DFT results

TPSS predicts that In$_{4}$GaAlAs$_{6}$ in Cm has a unit cell volume (Z = 2) of 650.6 Å³.

PET-OMAD-S (machine-learned potential) predicts that Pb$_{3}$ZnSe$_{2}$Te$_{2}$ in Pmm2 has a unit cell volume (8 atoms) of 238.2 Å³.

PBEsol gives Ag$_{10}$PtAu in Fmmm a unit cell volume (Z = 4) of 790.8 Å³.

PET-MAD-S 1.6 (machine-learned potential) gives CsCNSe in Pnma a unit cell volume (16 atoms) of 451.6 Å³.

HSE06+D3 predicts that Zr$_{3}$S$_{4}$Se$_{2}$ in P31m has a unit cell volume of 217.3 Å³ and a number of atoms in the cell of 9.

PET-MAD-S 1.6 (machine-learned potential) gives VMoP$_{2}$ in P6$_{3}$/mmc a unit cell volume of 110.5 Å³ and a number of atoms in the cell of 8.

PBE+D3(BJ) gives KP$_{2}$ in Fd$\bar{3}$m a unit cell volume (24 atoms) of 461.0 Å³.

r2SCAN+rVV10 predicts that RbPbTaS$_{4}$ in P2$_{1}$/m has a unit cell volume (14 atoms) of 408.9 Å³ and a volume per atom of 29.21 Å³.

SevenNet-0 (machine-learned potential) predicts that YScCO in R$\bar{3}$m has a unit cell volume (hexagonal axes, Z = 6) of 374.5 Å³.

r²SCAN predicts that YTa(BF$_{4}$)$_{2}$F$_{6}$ in P422 has a unit cell volume of 307.1 Å³ and a number of atoms in the cell of 18.

r²SCAN gives CaPd$_{4}$Ga$_{2}$ in P4$_{2}$/mnm a unit cell volume of 240.4 Å³, a number of atoms in the cell of 14 and a volume per atom of 17.17 Å³.

HSE06 gives ErVO$_{3}$ in Pnma a unit cell volume of 220.0 Å³ and a number of atoms in the cell of 20.

r²SCAN predicts that Na$_{5}$LiAl$_{2}$F$_{12}$ in R$\bar{3}$ has a unit cell volume (hexagonal axes) of 669.0 Å³ and a number of atoms in the cell of 60.

PBEsol predicts that SiGe in P3m1 has a unit cell volume of 214.3 Å³ and a number of formula units Z of 5.

r²SCAN predicts that CaFeO4 in P2/c has a unit cell volume of 138.2 Å³ and a number of formula units Z of 2.

r²SCAN predicts that Ca2PtO4 in Pbca has a unit cell volume (28 atoms) of 354.8 Å³.

HSEsol predicts that Li$_{2}$HgBr$_{4}$ in I$\bar{4}$ has a unit cell volume of 397.6 Å³ and a number of atoms in the cell of 14.

r²SCAN predicts that AgAu$_{4}$ in I4/m has a unit cell volume (10 atoms) of 174.7 Å³ and a volume per atom of 17.47 Å³.

r²SCAN gives Li$_{2}$Mg$_{3}$H$_{8}$ in Cmce a unit cell volume of 548.6 Å³ and a number of atoms in the cell of 52.

PBEsol gives PbSn$_{4}$S$_{5}$ in I4/mmm a unit cell volume (Z = 2) of 480.9 Å³.

PBEsol predicts that Ga$_{2}$B$_{3}$As$_{5}$ in R3m has a unit cell volume (hexagonal axes, Z = 3) of 509.1 Å³.

PBEsol predicts that In$_{2}$GaSc$_{3}$N$_{6}$ in Cm has a unit cell volume of 336.0 Å³ and a number of formula units Z of 2.

LDA gives CuAu-ordered GaAlAs2 in P-4m2 a unit cell volume of 89.85 Å³ and a number of atoms in the cell of 4.

r2SCAN+rVV10 gives Nd$_{2}$SiSe in I4$_{1}$/amd a unit cell volume (Z = 4) of 434.6 Å³.

r²SCAN gives V7Fe9Sb8 in F-43m a unit cell volume of 1642 Å³ and a number of formula units Z of 4.

r²SCAN gives GaAl$_{3}$SbAs$_{3}$ in P3m1 a unit cell volume (8 atoms) of 195.6 Å³.

PBEsol gives Ta$_{2}$Re in I4/mmm a unit cell volume (6 atoms) of 98.84 Å³ and a volume per atom of 16.47 Å³.

EAM (force field) predicts that Fe$_{3}$W in Pm$\bar{3}$m has a unit cell volume (Z = 1) of 48.77 Å³ and a volume per atom of 12.19 Å³.

PET-OMAD-S (machine-learned potential) predicts that WSi$_{3}$C$_{4}$ in Cm has a unit cell volume of 176.2 Å³ and a number of formula units Z of 2.

BEEF-vdW predicts that Cr$_{3}$CN in Cmcm has a unit cell volume of 177.4 Å³ and a number of formula units Z of 4.

PET-OMAD-S (machine-learned potential) gives In$_{4}$AlPAs$_{4}$ in I$\bar{4}$m2 a unit cell volume of 530.2 Å³ and a number of formula units Z of 2.

PBE+D3(BJ) predicts that TaWS3Se in C2/m has a unit cell volume of 450.3 Å³ and a number of atoms in the cell of 24.